compound, space group, functional, result
tetragonal Ti₂Ir₅ZnB₂, P4/mbm, DFT-r2SCAN, E_hull 30 meV atom⁻¹; cohesive energy 6.60 eV per atom; D(EF) 0.20 per eV per atom; bare Sommerfeld coefficient 4.8 mJ/(mol K²); volumetric mass density 14.9 g/cm3; SOC-corrected formation energy -0.697 eV per atom
Ag3Ga4, C2/m, DFT-r2SCAN, E_hull 82 meV atom⁻¹; cohesive energy 2.78 eV per atom; D(EF) 0.29 per eV per atom; bare Sommerfeld coefficient 4.76 mJ/(mol K²); volumetric mass density 7.97 g/cm3
Y4IrSe2, Cmcm, r²SCAN+rVV10, E_hull 68 meV atom⁻¹; cohesive energy 5.77 eV per atom; D(EF) 0.54 per eV per atom; bare Sommerfeld coefficient 8.89 mJ/(mol K²); volumetric mass density 6.64 g/cm3; SOC-corrected formation energy -1.428 eV per atom
tetragonal Ti₅B₂Bi, I4/mcm, DFT-r2SCAN, E_hull 88 meV atom⁻¹; cohesive energy 5.21 eV per atom; D(EF) 0.89 per eV per atom; bare Sommerfeld coefficient 16.88 mJ/(mol K²); volumetric mass density 6.44 g/cm3; SOC-corrected formation energy -0.442 eV per atom
orthorhombic HfTi₂Al, Cmcm, DFT-r2SCAN, E_hull 14 meV atom⁻¹; cohesive energy 5.10 eV per atom; D(EF) 0.36 per eV per atom; bare Sommerfeld coefficient 3.36 mJ/(mol K²); volumetric mass density 6.99 g/cm3; SOC-corrected formation energy -0.272 eV per atom
Ca6AgIn2, P42/mnm, DFT-r2SCAN, E_hull 15 meV atom⁻¹; cohesive energy 2.63 eV per atom; D(EF) 0.32 per eV per atom; bare Sommerfeld coefficient 6.84 mJ/(mol K²); volumetric mass density 3.39 g/cm3
monoclinic La₂Ir₂Ga₃, C2/m, DFT-r2SCAN, E_hull 50 meV atom⁻¹; cohesive energy 5.17 eV per atom; D(EF) 0.55 per eV per atom; bare Sommerfeld coefficient 9.03 mJ/(mol K²); volumetric mass density 10 g/cm3; SOC-corrected formation energy -0.785 eV per atom
tetragonal Y₂TaNbSi₂, P4̄m2, DFT-r2SCAN, E_hull 0.0 meV atom⁻¹; cohesive energy 6.03 eV per atom; D(EF) 0.32 per eV per atom; bare Sommerfeld coefficient 4.50 mJ/(mol K²); volumetric mass density 6.76 g/cm3; SOC-corrected formation energy -0.699 eV per atom
tetragonal BaPd₂Sb₂, I4/mmm, r²SCAN+rVV10, E_hull 20 meV atom⁻¹; cohesive energy 4.19 eV per atom; D(EF) 0.39 per eV per atom; bare Sommerfeld coefficient 4.65 mJ/(mol K²); volumetric mass density 8.09 g/cm3; SOC-corrected formation energy -0.849 eV per atom
orthorhombic La₁₂Pd₅Sn, Immm, DFT-r2SCAN, E_hull 32 meV atom⁻¹; cohesive energy 4.52 eV per atom; D(EF) 0.95 per eV per atom; bare Sommerfeld coefficient 40.1 mJ/(mol K²); volumetric mass density 6.92 g/cm3; SOC-corrected formation energy -0.581 eV per atom
orthorhombic Pd₆AgZn₅, Immm, DFT-r2SCAN, E_hull 6 meV atom⁻¹; cohesive energy 3.42 eV per atom; D(EF) 0.21 per eV per atom; bare Sommerfeld coefficient 5.9 mJ/(mol K²); volumetric mass density 10.4 g/cm3
PtRhTe2, Amm2, DFT-r2SCAN, E_hull 151 meV atom⁻¹; cohesive energy 4.16 eV per atom; D(EF) 0.49 per eV per atom; bare Sommerfeld coefficient 4.64 mJ/(mol K²); volumetric mass density 10.03 g/cm3; SOC-corrected formation energy -0.213 eV per atom
cubic ScFePd₆, Fm3̄m, DFT-r2SCAN, E_hull 24 meV atom⁻¹; cohesive energy 4.65 eV per atom; D(EF) 0.49 per eV per atom; bare Sommerfeld coefficient 9.28 mJ/(mol K²); volumetric mass density 10.2 g/cm3
orthorhombic Ba₂Ag₃Zn, Fmmm, DFT-r2SCAN, E_hull 12 meV atom⁻¹; cohesive energy 2.63 eV per atom; D(EF) 0.68 per eV per atom; bare Sommerfeld coefficient 9.54 mJ/(mol K²); volumetric mass density 6.24 g/cm3
VPd4Pt, P2/m, DFT-r2SCAN, E_hull 44 meV atom⁻¹; cohesive energy 4.70 eV per atom; D(EF) 0.82 per eV per atom; bare Sommerfeld coefficient 11.64 mJ/(mol K²); volumetric mass density 12.6 g/cm3; SOC-corrected formation energy -0.237 eV per atom
monoclinic Zr₃Ni₇P₄, C2/m, DFT-r2SCAN, E_hull 0.0 meV atom⁻¹; cohesive energy 5.48 eV per atom; D(EF) 0.47 per eV per atom; bare Sommerfeld coefficient 15.5 mJ/(mol K²); volumetric mass density 7.50 g/cm3